Calculations on TaSn3S5Te3 [Pm, monoclinic] with rVV10 yield a mean density of states in a window of roughly ±0.4 eV centred on E_F of 0.305 states/eV per atom, a Hill shear modulus of 13.31 GPa, a modulus of elasticity (Hill average) of 34.51 GPa, a maximum zone-centre phonon frequency ω_max of the modelled cell of 359.6 1/cm and an isotropic Poisson ratio (VRH) of 0.297. Calculations on In7As5Sb2 [Immm, orthorhombic] with LDA yield a mean density of states in a window of roughly ±0.4 eV centred on E_F of 0.535 states/eV per atom. With HSEsol, we obtain for MnCrB4 [P6/mmm, hexagonal] a mean density of states in a window of roughly ±0.4 eV centred on E_F of 0.181 states/eV per atom, a spin polarization around the Fermi energy of 37.24 % and a largest on-site spin moment of 3.296 Bohr magnetons. Calculations on TaMnSe5 [P21/m] with rVV10 (remark: not the ground state) yield a mean density of states in a window of roughly ±0.4 eV centred on E_F of 0.406 states/eV per atom, a spin polarization around the Fermi energy of 21.84 % and a largest on-site spin moment of 3.428 Bohr magnetons. With GGA-PBEsol, we obtain for Lu3NiPd2Pb3 [P-6, hexagonal] a mean density of states in a window of roughly ±0.4 eV centred on E_F of 0.412 states/eV per atom and a mixing enthalpy with respect to P-62m LuNiPb and P-62m LuPdPb of 15.09 meV per atom. With LDA, we obtain for ordered Ti2CoAl1.5Ga1.5 [I4/mmm, tetragonal] a mean density of states in a window of roughly ±0.4 eV centred on E_F of 0.786 states/eV per atom, a spin polarization around the Fermi energy of -1.17 % and a largest on-site spin moment of 0.131 Bohr magnetons. With HSE, we obtain for ordered In0.5Al0.25Ga0.25Se [I-42m, tetragonal] a mean density of states in a window of roughly ±0.4 eV centred on E_F of 0.100 states/eV per atom, a Hill shear modulus of 22.51 GPa, a modulus of elasticity (Hill average) of 54.23 GPa, a maximum zone-centre phonon frequency ω_max of the modelled cell of 397.6 1/cm, a mixing enthalpy with respect to I4/mcm InGaSe2 and I4/mcm InAlSe2 of 0.618 meV per atom and an isotropic Poisson ratio (VRH) of 0.204. With HSE06+D3(BJ), we obtain for TaNb2WS8 [P-6m2, hexagonal] a mean density of states in a window of roughly ±0.4 eV centred on E_F of 0.433 states/eV per atom. Calculations on Mo_Ir in fcc iridium (1-in-27 replacement) with HSEsol yield a mean density of states in a window of roughly ±0.4 eV centred on E_F of 0.573 states/eV per atom. With r²SCAN, we obtain for CaScAu4Al2 [R-3m, rhombohedral] a mean density of states in a window of roughly ±0.4 eV centred on E_F of 0.379 states/eV per atom. With r²SCAN, we obtain for CoPtPdCu [P4mm] (spins parallel) a mean density of states in a window of roughly ±0.4 eV centred on E_F of 0.720 states/eV per atom, a spin polarization around the Fermi energy of -54.10 % and a largest on-site spin moment of 2.195 Bohr magnetons. Calculations on CrCu2ScN [P4/mmm, tetragonal] with r2SCAN+SOC yield a mean density of states in a window of roughly ±0.4 eV centred on E_F of 0.611 states/eV per atom and a max. abs. orbital moment on a single atom of 0.015 Bohr magnetons.